Simulation summary

FeGa2Al6 (P-62m)
functional: r2SCAN
shear modulus: 47.1 GPa
Young's modulus: 120 GPa
Poisson ratio: 0.28
density: 4.27 g/cm³
hydrostatic bulk modulus: 86.3 GPa
universal anisotropy index: 0.29

V5S4 (I4/m, tetragonal)
functional: LDA
shear modulus: 94 GPa
Young's modulus: 237 GPa

LaRhBi (P-62m, hexagonal)
functional: r2SCAN
shear modulus: 32.5 GPa
Young's modulus: 87.2 GPa
Poisson ratio: 0.34
density: 10.2 g/cm³
hydrostatic bulk modulus: 91.9 GPa
universal anisotropy index: 0.21

RuRh2Pd2 (P-3m1)
functional: r2SCAN
shear modulus: 97.5 GPa
Young's modulus: 258 GPa
Poisson ratio: 0.32
density: 12.2 g/cm³
hydrostatic bulk modulus: 241 GPa
universal anisotropy index: 0.97

B1 CsBr
functional: r2SCAN+rVV10
shear modulus: 5.6 GPa
Young's modulus: 14.7 GPa
Poisson ratio: 0.32
density: 3.75 g/cm³
hydrostatic bulk modulus: 13.9 GPa
universal anisotropy index: 6.5
measured: CsBr (CsCl structure, Pm-3m): Poisson's ratio 0.266 (polycrystal, 298 K, Voigt-Reuss-Hill average of single-crystal constants, from single-crystal elastic constants), density 4.45 g/cm³ (293 K, X-ray), bulk modulus 15.9 GPa (298 K, adiabatic); CsBr (Pm-3m): shear modulus 8.8 GPa, Young's modulus 22 GPa

Ba2Zr2O5 (P4/mmm, tetragonal)
functional: r2SCAN
shear modulus: 79.3 GPa
Young's modulus: 194 GPa
Poisson ratio: 0.22
density: 6.07 g/cm³
hydrostatic bulk modulus: 106 GPa
universal anisotropy index: 0.61

Mg15Zr (P-6m2, hexagonal)
functional: r2SCAN
shear modulus: 22.4 GPa
Young's modulus: 57.3 GPa
Poisson ratio: 0.28
density: 2.10 g/cm³
hydrostatic bulk modulus: 43.1 GPa
universal anisotropy index: 0.50

Cs2Cu3SnF12 (P21/c, monoclinic)
functional: r2SCAN
shear modulus: 19 GPa
Young's modulus: 47 GPa

Cu2HfGa (Fm-3m, cubic)
functional: r2SCAN
shear modulus: 45.0 GPa
Young's modulus: 123 GPa
Poisson ratio: 0.36
density: 10.8 g/cm³
hydrostatic bulk modulus: 149 GPa
universal anisotropy index: 1.3

Mg9SiSb2N2 (P-3m1, trigonal)
functional: r2SCAN+rVV10
shear modulus: 52 GPa
Young's modulus: 126 GPa

YPd2Zn9 (I41/amd, tetragonal)
functional: r2SCAN
shear modulus: 29.1 GPa
Young's modulus: 80.3 GPa
Poisson ratio: 0.38
density: 7.96 g/cm³
hydrostatic bulk modulus: 109 GPa
universal anisotropy index: 1.8

spinel Y2CdSe4 (Fd-3m)
functional: r2SCAN+rVV10
shear modulus: 19 GPa
Young's modulus: 51 GPa

VPd2Au2 (I4/mmm, tetragonal)
functional: r2SCAN
shear modulus: 42.9 GPa
Young's modulus: 118 GPa
Poisson ratio: 0.38
density: 13.8 g/cm³
hydrostatic bulk modulus: 161 GPa
universal anisotropy index: 1.1

ScZrCSe (P-3m1)
functional: r2SCAN
shear modulus: 100 GPa
Young's modulus: 243 GPa
Poisson ratio: 0.21
density: 5.73 g/cm³
hydrostatic bulk modulus: 140 GPa
universal anisotropy index: 0.01

Ba4Mg3In (P4/mmm, tetragonal)
functional: r2SCAN
shear modulus: 12.0 GPa
Young's modulus: 29.6 GPa
Poisson ratio: 0.23
density: 3.73 g/cm³
hydrostatic bulk modulus: 18.4 GPa
universal anisotropy index: 1.8

Ca3Pt7Al2 (R-3m, rhombohedral)
functional: r2SCAN
shear modulus: 61.9 GPa
Young's modulus: 162 GPa
Poisson ratio: 0.31
density: 11.7 g/cm³
hydrostatic bulk modulus: 141 GPa
universal anisotropy index: 0.39

LaCo2SbN (Cmcm, orthorhombic)
functional: r2SCAN
shear modulus: 61.2 GPa
Young's modulus: 157 GPa
Poisson ratio: 0.28
density: 8.01 g/cm³
hydrostatic bulk modulus: 117 GPa
universal anisotropy index: 0.33

CdZn2Sn3N6 (P31m, trigonal)
functional: r2SCAN+rVV10
shear modulus: 55 GPa
Young's modulus: 148 GPa

UAl4C4 (I4/m)
functional: r2SCAN
shear modulus: 105 GPa
Young's modulus: 263 GPa

Y6CN2 (C2/m)
functional: r2SCAN+rVV10
shear modulus: 37.0 GPa
Young's modulus: 95.7 GPa
Poisson ratio: 0.29
density: 4.89 g/cm³
hydrostatic bulk modulus: 76.6 GPa
universal anisotropy index: 3.8

AgGaSe2 (P-4m2, tetragonal)
functional: r2SCAN+rVV10
shear modulus: 16.8 GPa
Young's modulus: 46.1 GPa
Poisson ratio: 0.37
density: 5.70 g/cm³
hydrostatic bulk modulus: 60.6 GPa
universal anisotropy index: 1.2
measured: AgGaSe2 (I-42d): density 5.71 g/cm³ (single crystal); AgGaSe2 (chalcopyrite, I-42d): bulk modulus 65 GPa

beta′-LiZr2(PO4)3
functional: r2SCAN+rVV10
shear modulus: 45 GPa
Young's modulus: 112 GPa

Tl6Si2O7 (P-3, trigonal)
functional: r2SCAN
shear modulus: 12.6 GPa
Young's modulus: 31.4 GPa
Poisson ratio: 0.25
density: 7.12 g/cm³
hydrostatic bulk modulus: 20.4 GPa
universal anisotropy index: 0.18

BaAlPbH (P3m1)
functional: r2SCAN+rVV10
shear modulus: 32.7 GPa
Young's modulus: 77.4 GPa
Poisson ratio: 0.18
density: 6.24 g/cm³
hydrostatic bulk modulus: 39.1 GPa
universal anisotropy index: 1.0